{"compound": "Ta₂VIr", "space_group": "P4₂/mmc, No. 131", "method": "r²SCAN", "calculated bandgap [eV]": 0.00}
{"compound": "NaBaPO₄", "space_group": "P3m1, No. 156", "method": "r²SCAN", "in-plane (ab) hole effective mass [mₑ]": 2.0}
{"compound": "CaCu5-type LaCo₅", "method": "r²SCAN", "equilibrium crystal shape (ECS) elongation": 1.149, "equilibrium crystal shape (ECS) flatness": 1, "Wulff area fraction of the main facet family [%]": 33, "mean surface energy of the equilibrium morphology [J/m2]": 1.60, "sphericity of the Wulff shape": 0.97}
{"compound": "α-quartz silicon(IV) oxide", "space_group": "P3₂21, No. 154", "system": "defect pair of Zr substituting for Si and C substituting for O", "method": "HSE06", "remark": "C_O–Zr_Si(+2) may not be converged; the host may rearrange around C_O–Zr_Si(+1)", "trap level Et − Ev (+2/+1) [eV]": 2.42, "trap depth Ec − Et (+2/+1) [eV]": 5.36}
{"compound": "Y₃ONS₂", "space_group": "C2/m, No. 12", "system": "N vacancy", "method": "r²SCAN with HSE06 band edges", "remark": "further charges may be stable", "emission FWHM at 300 K for hole capture in charge state +1 [eV]": 0.38}
{"compound": "Ni2BiS", "space_group": "Pmma", "method": "r²SCAN+rVV10", "S 3p electron count per atom (filled states)": 4.6, "barycentre of the filled part of the S 3p band referenced to the Fermi energy [eV]": -5.20}
{"compound": "Mn₂Fe₃Ge", "space_group": "I4₁/amd, No. 141", "method": "r²SCAN with spin–orbit coupling", "local orbital moment on Ge for spin quantisation along the c axis [μ_B]": 0.003}
{"compound": "Ta₈Mo₄AsSe₂₃", "space_group": "Cm, No. 8", "method": "r²SCAN+rVV10", "calculated bandgap [eV]": 0.00}
{"compound": "Ga₄SnSb₂Se", "space_group": "I-42m, No. 121", "method": "HSE06", "calculated direct gap Eg^dir [eV]": 0.67, "calculated fundamental gap including spin–orbit effects [eV]": 0.53, "calculated Eg^dir (with SOC) [eV]": 0.53}
{"compound": "KMgAsTe₃", "space_group": "P2₁/m, No. 11", "method": "r²SCAN+rVV10", "K 3p electron count per atom (filled states)": 6.0, "normalized first moment of the occupied K 3p projected density of states about the VBM [eV]": -13.95, "As 4s electron count per atom (filled states)": 1.9, "normalized first moment of the occupied As 4s projected density of states about the VBM [eV]": -10.08, "As 4p electron count per atom (filled states)": 2.9, "normalized first moment of the occupied As 4p projected density of states about the VBM [eV]": -3.53}
{"compound": "Mg₆Ir", "space_group": "Cmcm, No. 63", "method": "r²SCAN", "CIE L*": 84, "a*": 2, "CIELAB b*": 0.00, "chroma (C*ab)": 3}
{"compound": "Rb₂ThAu₆", "space_group": "P-62m, No. 189", "method": "HSE06", "calculated direct gap Eg^dir [eV]": 1.06, "calculated fundamental gap including spin–orbit effects [eV]": 0.63}
{"compound": "hafnium trisulphide", "space_group": "P2₁/m, No. 11", "system": "electrons", "method": "r²SCAN with spin–orbit coupling", "S (900 K, doping 1e+18 cm⁻³) [μV K⁻¹]": -666, "S (900 K, doping 1e+19 cm⁻³) [μV K⁻¹]": -470, "S (900 K, doping 1e+20 cm⁻³) [μV K⁻¹]": -277, "S (900 K, doping 1e+21 cm⁻³) [μV K⁻¹]": -124}
{"compound": "GaAlAsSb", "space_group": "R3m", "system": "(11-20) surface, 4.2 Å film", "method": "r²SCAN+D4", "E_vac − E_CBM [eV]": 3.66}
{"compound": "VCuAl", "space_group": "I4mm", "method": "PBEsol", "average volume per atom [Å³/atom]": 12.9}
{"compound": "InGaSb", "space_group": "P6₃/mmc, No. 194", "method": "r²SCAN", "formation energy per atom [eV per atom]": 0.10}